{"compound": "PtOS", "space_group": "#156", "method": "DFT-LDA", "unit cell volume [Å³]": 39.94, "number of formula units Z": 1, "volume per atom [Å³]": 13.31}
{"compound": "NaCl-type ZnTe", "method": "DFT (PBEsol)", "unit cell volume (Z = 4) [Å³]": 180.4, "volume per atom [Å³]": 22.55}
{"compound": "Ga6PSb4As", "space_group": "#5", "method": "PBE0-1/3", "unit cell volume [Å³]": 622.9, "number of formula units Z": 2, "volume per atom [Å³]": 25.95}
{"compound": "Cs3CoI5", "space_group": "#62", "method": "r2SCAN+U+rVV10", "unit cell volume [Å³]": 1658, "number of atoms in the cell": 36}
{"compound": "Bi2O3", "space_group": "#64", "method": "HSE06 hybrid DFT", "unit cell volume [Å³]": 365.0, "number of formula units Z": 4}
{"compound": "Ca2IrGaO6", "space_group": "#12", "method": "MACE-MPA-0 (machine-learned potential)", "unit cell volume (Z = 2) [Å³]": 234.3}
{"compound": "K3Sc3Po2Se4", "space_group": "#12", "method": "r2SCAN meta-GGA", "unit cell volume (Z = 2) [Å³]": 693.8}
{"compound": "YRu2GeAs", "space_group": "#107", "method": "PET-OMAD-S (machine-learned potential)", "unit cell volume (Z = 2) [Å³]": 172.2, "volume per atom [Å³]": 17.22}